{"compound": "rhombohedral GaCrF₆", "space_group": "R-3", "method": "G0W0 from HSE06", "minimum spin-conserving direct band gap (HSE06+G0W0) [eV]": 7.65, "HSE06+G0W0 band gap [eV]": 7.65, "exchange splitting of the valence band maximum from G0W0 on top of HSE06 [eV]": 2.64}